First-principles data

When monoclinic Cu2ZnGeS3Te [Cm] is calculated with PET-OMat-S (machine-learned potential), the unit cell volume (16 atoms) is 336.1 Å³ and the volume per atom is 21.01 Å³.
When trigonal In2AlP2Sb [P3m1] is calculated with vdW-DF-cx, the cell volume is 163.0 Å³ and the number of atoms in the cell is 6.
When LiMgRhSi [F-43m] is calculated with r2SCAN, the volume of the conventional unit cell (16 atoms) is 217.1 Å³.
When orthorhombic HfSn3S8 [Pmmm] is calculated with SevenNet-l3i5 (machine-learned potential), the unit cell volume is 291.9 Å³, the number of formula units Z is 1 and the volume per atom is 24.32 Å³.
We ran r2SCAN on trigonal MgLaNi2P2 [P-3m1] and found that its conventional cell volume (Z = 1) is 96.06 Å³ and its volume per atom is 16.01 Å³.
When Sr4BiTe2Br [I4/mmm] is calculated with PBEsol+D3, the unit cell volume (16 atoms) is 563.3 Å³.
We ran MACE-MPA-0 (machine-learned potential) on tetragonal U2Fe2Sn [P4/mbm] and found that its volume of the conventional unit cell (Z = 2) is 179.6 Å³ and its volume per atom is 17.96 Å³.
When P2TeO4F6 [Fdd2] is calculated with r2SCAN, the unit cell volume is 1753 Å³ and the number of atoms in the cell is 104.
When tetragonal CoPt7Si2 [I4/mmm] is calculated with MACE-MPA-0 (machine-learned potential), the unit cell volume is 306.3 Å³, the number of atoms in the cell is 20 and the volume per atom is 15.32 Å³.
We ran r²SCAN+U on monoclinic Ni2Ga2O5 [Cm] and found that its cell volume (Z = 4) is 362.5 Å³ and its volume per atom is 10.07 Å³.
When half-Heusler ScNiSb is calculated with MS2, the volume of the unit cell is 220.7 Å³ and the number of formula units Z is 4.
We ran r2SCAN on orthorhombic RhPd3 [Cmmm] and found that its volume of the unit cell is 116.8 Å³ and its number of atoms in the cell is 8.
We ran r²SCAN+U on orthorhombic Cr2NbO6 [Fdd2] and found that its cell volume (144 atoms) is 1499 Å³.
We ran MACE-MPA-0 (machine-learned potential) on tetragonal SrAg2GeP [I4mm] and found that its unit cell volume (Z = 2) is 211.6 Å³.
When orthorhombic lanthanum lutetium oxide is calculated with PBE, the cell volume (Z = 4) is 293.9 Å³.
We ran r²SCAN+rVV10 on marcasite-type ruthenium diantimonide and found that its conventional cell volume is 127.6 Å³ and its number of formula units Z is 2.
We ran SevenNet-0 (machine-learned potential) on tetragonal Ta4N5 [I4/m] and found that its volume of the unit cell (18 atoms) is 204.1 Å³.
We ran r2SCAN on orthorhombic Ti4O3N2 [Pmmm] and found that its unit-cell volume (54 atoms) is 537.8 Å³ and its volume per atom is 9.960 Å³.
When monoclinic SnGe3Te4 [Cm] is calculated with PET-OMat-S (machine-learned potential), the conventional cell volume (16 atoms) is 474.7 Å³ and the volume per atom is 29.67 Å³.
When orthorhombic Cu2CdTiSe2Te2 [Fmm2] is calculated with r2SCAN, the unit cell volume (32 atoms) is 832.3 Å³.
When tetragonal Na5BrI4 [I4/mmm] is calculated with r2SCAN, the unit cell volume is 647.2 Å³, the number of formula units Z is 2 and the volume per atom is 32.36 Å³.
We ran PBEsol on zinc blende copper monochloride and found that its cell volume (8 atoms) is 148.5 Å³.
When PtCo2NiGe4 [Pm] is calculated with PET-OMat-S (machine-learned potential), the cell volume V (8 atoms) is 114.2 Å³.
We ran r²SCAN+rVV10 on K2PbSnBr2Cl4 [P1] and found that its conventional cell volume is 631.2 Å³ and its number of formula units Z is 2.